Computed values

When MgCd2Sb2 [I41/acd, no. 142] is calculated with r²SCAN+rVV10, the shear modulus G is 18 GPa and the modulus of elasticity is 46 GPa.